We ran PBEsol on Rb4Na2AsP [P-6m2] and found that its unit cell volume is 272.1 Å³ and its number of formula units Z is 1. We ran r2SCAN on NaHf2NS2 [P-3m1, no. 164] and found that its unit cell volume is 97.56 Å³ and its number of formula units Z is 1. We ran r2SCAN on BaMoSbO6 [P312] and found that its unit cell volume is 140.9 Å³, its number of atoms in the cell is 9 and its volume per atom is 15.65 Å³. We ran r2SCAN on Ta4Pt5Sn5 [I-4] and found that its unit cell volume (Z = 2) is 601.2 Å³. When In3SbPAs [P3m1, no. 156] is calculated with PBE, the unit cell volume (Z = 1) is 184.4 Å³. We ran LAK on Fe3GaN [Pm-3m, no. 221] (remark: doubtful: a missing or small moment may come from starting with too little spin, or none) and found that its unit cell volume is 52.32 Å³ and its number of atoms in the cell is 5. We ran PET-OMat-S (machine-learned potential) on Ti2GaSn [I-4m2, no. 119] and found that its unit cell volume is 142.8 Å³, its number of formula units Z is 2 and its volume per atom is 17.85 Å³. When ordered Hf0.5Zr0.5NbN2 [Pmm2, no. 25] is calculated with MACE-MPA-0 (machine-learned potential), the unit cell volume (8 atoms) is 90.77 Å³.